Calculated properties

tetragonal Ag4 Mg5 Zn1 in P4/mmm / DFT-r2SCAN / zz component of the Zn electric-field-gradient tensor in its principal axis system: -0.69 ×10²¹ V/m² / zinc electric field gradient (EFG) asymmetry parameter: 0.00 / Zn NQCC (absolute value): 2.04 MHz / highest nuclear quadrupole resonance frequency of zinc: 0.613 MHz
pyrite-type SiP2 in Pa-3, dilute Zn solute / DFT-r2SCAN (remark: it replaces Si; with a chemical potential of -0.43 eV for the replaced atom) / solution energy E_sol (elemental solute reference): 0.22 eV
orthorhombic Bi2 S2 Se1 in Pnma / AMSET without the carriers' screening of phonons (r2SCAN's bands fitted to HSE06's, with spin-orbit coupling) / hole mobility at 900 K (AMSET): 2 cm²/Vs / maximum p-type power factor at 900 K from AMSET: 4.9 μW/(cm K²) / AMSET thermopower at 900 K for 10¹⁹ cm⁻³ hole doping: 522 uV/K / figure of merit zT at 900 K and optimal hole doping, using an assumed value of κl: 0.36 / AMSET hole mobility along the second-best axis at 900 K: 2 cm²/Vs / inverse hole lifetime due to polar phonons in the impurity-free crystal at 900 K: 545.8 per ps
rhombohedral Au2 Nb3 Zr3 in R32 / DFT (LDA) (remark: doubtful: it includes the strain energy of another functional's geometry) / excess enthalpy over a mechanical mixture of Pm-3n Nb3Au and Pm-3n Zr3Au: -20.85 meV atom⁻¹
non-crystalline Ta0.44Ti0.3Si0.21La0.05O2.195 / r2SCAN+rVV10 (remark: a learned potential made the glass) / constant-volume specific heat (harmonic approximation, 100 K): 0.160 J/g·K / constant-volume specific heat (harmonic approximation, 150 K): 0.242 J/g·K / constant-volume specific heat (harmonic approximation, 200 K): 0.307 J/g·K / constant-volume specific heat (harmonic approximation, 250 K): 0.357 J/g·K / constant-volume specific heat (harmonic approximation, 300 K): 0.396 J/g·K / constant-volume specific heat (harmonic approximation, 400 K): 0.450 J/g·K
NaGd(SeO4)2 in P-1 / DFT-r2SCAN / per-atom electron population of the occupied O(2p) states: 4.9 / barycentre of the filled part of the O 2p band referenced to the valence band edge Ev: -2.19 eV
Dy3Pd2Ge3 in Cmcm / Meep, on r2SCAN / WGP extinction ratio at 365 nm: 25.5 dB / transmission of the wire grid at 365 nm: 65 %
monoclinic As3 C3 Mo2 Nb4 in C2/c / DFT-r2SCAN / zz component of the Mo electric-field-gradient tensor in its principal axis system: -0.81 ×10²¹ V/m² / molybdenum electric field gradient (EFG) asymmetry parameter: 0.27 / Mo NQCC (absolute value): 0.431 MHz / highest nuclear quadrupole resonance frequency of molybdenum: 0.128 MHz
GaAlP2 in I-42d, holes / HSE06 + SOC / peak thermoelectric power factor per relaxation time at 300 K: 18 ×10¹⁰ W/(m K² s) / peak thermoelectric power factor per relaxation time at 600 K: 48 ×10¹⁰ W/(m K² s) / peak thermoelectric power factor per relaxation time at 900 K: 86 ×10¹⁰ W/(m K² s)
double perovskite calcium magnesium tungstate, tungsten-site vacancy / r2SCAN with HSE06 band edges (remark: further charges may be stable) / (−5/−6) charge transition level above the VBM: 3.83 eV / (−5/−6) charge transition level below the CBM: 1.02 eV
monoclinic Ge2 La3 Si2 in C2/m / DFT-r2SCAN / E_form: -0.86 eV atom⁻¹
monoclinic Na6 Se7 Si2 in C2/c / r2SCAN+rVV10 / hull distance: 1 meV atom⁻¹ / crystal binding energy relative to isolated atoms: 3.44 eV atom⁻¹ / calculated density: 3.29 g/cc; vs experiment: Na6 Se7 Si2 (monoclinic): density = 3.24 g/cm³
orthorhombic Ni4 Pd5 in Immm / DFT-r2SCAN / magnetization: 0.51 T / spin polarization at the Fermi level: -72 %
GaTiSe3 in Pnma / r2SCAN+rVV10 / atomic volume: 24.3 Å3/atom
orthorhombic Cr1 Mg2 Rh3 in Cmmm / DFT-r2SCAN / elastic constant C11: 269 GPa / elastic constant C12: 74.7 GPa / elastic constant C13: 105 GPa / elastic constant C22: 268 GPa / elastic constant C23: 106 GPa / elastic constant C33: 219 GPa
triclinic Cl3 F2 Sb1 Tl2 in P-1 / r2SCAN+rVV10 / per-atom electron population of the occupied Tl(6s) states: 2.0 / barycentre of the filled part of the Tl 6s band referenced to the valence band edge Ev: -3.34 eV / per-atom electron population of the occupied Tl(6p) states: 0.5 / barycentre of the filled part of the Tl 6p band referenced to the valence band edge Ev: -3.13 eV / per-atom electron population of the occupied Sb(5s) states: 1.7 / barycentre of the filled part of the Sb 5s band referenced to the valence band edge Ev: -6.84 eV
trigonal Pd1 Y3 Zn2 in P-3m1 / HSE12s / frequency of the lowest Γ-point optical mode (negative values denote imaginary frequencies): 53.63 cm⁻¹
triclinic O20 Pa1 Th9 in P-1 / DFT-r2SCAN / hull distance: 5 meV atom⁻¹ / crystal binding energy relative to isolated atoms: 8.04 eV atom⁻¹ / calculated density: 10.02 g/cc / ΔEf with SOC: -4.151 eV atom⁻¹
tetragonal Au1 Ba2 Ir1 N1 in P4/mmm, Mössbauer signal from 193Ir nuclei / r2SCAN+rVV10 / Ir isomer shift relative to Ir metal: 1.80 mm/s
CoPt6Cu in P4/mmm / DFT-r2SCAN / shear modulus: 87.3 GPa / E: 234 GPa / Poisson's coefficient ν: 0.34 / calculated density: 18.6 g/cc / incompressibility K: 244 GPa / universal anisotropy index A^U: 0.37
Chevrel-phase Mo3S4, neutral sulfur-site vacancy, 6c site (0, 0, 0.22), under S-rich conditions / DFT-r2SCAN / E_f (unrelaxed): 2.93 eV / ΔM_tot: 0.0 μ_B
monoclinic Cu4 K2 Se9 Y4 in C2/m / DFT-r2SCAN / E_form: -1.51 eV atom⁻¹
monoclinic Al1 Ca1 Co3 Zn1 in P2/m / PET-OMat-S (machine-learned potential) / atomic volume: 15.3 Å3/atom
CuAu-I ordered InGaAs2 in P-4m2, Be on Ga's site next to a vacancy of Ga, an ordered alloy / DFT-HSE06 (remark: Be_Ga–v_Ga(0) can rearrange into a lower defect; the host may rearrange around Be_Ga–v_Ga(0); Be_Ga–v_Ga can rearrange into a lower defect; v_Ga can rearrange into a lower defect) / Eb (p-type limit, EF = Ev, positive if bound): 0.28 eV / Eb (neutral pair from neutral constituents, positive if bound): 0.28 eV